Computed values

compound  symmetry  theory  specific heat at 300 K [J/(g K)]
CuCd2GaTe4  I-42m  r2SCAN+rVV10  0.224
barium zinc oxide  P3121  r²SCAN  0.373